G₀W₀@r²SCAN gives KBa3Hg2Sb2O12 (Pn-3m) (start: r²SCAN) a G0W0 quasiparticle weight at the Fermi level (r2SCAN starting point) of 0.57, a Fermi-level band narrowing in r2SCAN-based single-shot GW of -2 % and an occupied quasiparticle bandwidth from one-shot GW on r2SCAN of 7.20 eV.